{"formula": "SrZnF₄(001) covered by KH(100)", "xc": "r2SCAN+rVV10 with HSE06 band edges", "valence offset (film less substrate) [eV]": 4.39, "conduction offset (film less substrate) [eV]": 1.24}
{"formula": "Sr-Cu-In compound Sr₃Cu₂In₉", "sg": "Immm", "xc": "r2SCAN", "colour CIELAB (L*)": 83, "colour CIELAB (a*)": 0.00, "colour CIELAB (b*)": -2, "colour CIELAB (C*)": 2}
{"formula": "ordered Ba₀.₅Ca₀.₅O", "sg": "P6₃/mmc", "xc": "LDA", "lowest optical phonon at the zone centre (negative if imaginary) [cm⁻¹]": 76.58}
{"formula": "delafossite PtCoO₂", "case": "+3% biaxial strain in the (10-10) plane, other dimensions held", "xc": "PET-OMat-S (machine-learned potential)", "lowest optical phonon at the zone centre (negative if imaginary) [cm⁻¹]": 150.2}
{"formula": "Ag₂BeCl₄ (silver beryllium chloride)", "sg": "I4̄2m", "xc": "r2SCAN+rVV10 shifted to the HSE06 gap", "onset of direct absorption at 1 per μm [eV]": 4.65, "calculated onset above band gap [eV]": 0.93, "onset of direct absorption at 10 per μm [eV]": 5.36, "direct absorption at 589 nm [per μm]": 0.00, "efficiency of an ideal solar cell 0.5 μm thick by direct absorption [%]": 0.0}
{"formula": "Ge3 Mo1 N4", "sg": "R3̄m", "xc": "r2SCAN", "energy of formation [eV/atom]": -0.05}
{"formula": "ScTe3", "sg": "Cmcm", "xc": "r2SCAN+rVV10", "mean Bader charge (Sc) [e]": 1.65, "mean Bader charge (Te) [e]": -0.55}
{"formula": "RbBiAuCl₆ (rubidium bismuth gold chloride)", "sg": "C2", "xc": "r2SCAN+rVV10", "energy above hull [meV/atom]": 98, "cohesive energy [eV/atom]": 2.83, "density [g/cm³]": 4.03, "formation energy with spin-orbit coupling [eV/atom]": -1.112}
{"formula": "Sc-Mg-Ru compound Sc₅MgRu₄", "sg": "P4/mmm", "case": "Mössbauer hyperfine parameters of 99Ru", "xc": "r2SCAN", "mean isomer shift against Ru metal [mm/s]": -0.09}
{"formula": "Ca3WO6", "sg": "R-3", "case": "(11-20) surface, ending in half a plane of O over Ca, CaO2, 2 O, 2 W, 2 O, CaO2, Ca, 2 O and 2 Ca, from the bulk band edges", "xc": "HSE06", "surface electron affinity [eV]": 1.75}
{"formula": "Hf2ZrTiO8", "sg": "Cmm2", "xc": "MS-PBEl", "volume [Å³/atom]": 12.2}
{"formula": "ordered Ge₀.₄₃₇₅Si₀.₅₆₂₅", "sg": "Pm", "xc": "r2SCAN", "elastic constant (C44) [GPa]": 48.4, "elastic constant (C55) [GPa]": 76.7, "elastic constant (C66) [GPa]": 76.5, "elastic constant (C15) [GPa]": 0.0, "elastic constant (C25) [GPa]": 0.0, "elastic constant (C35) [GPa]": 0.0}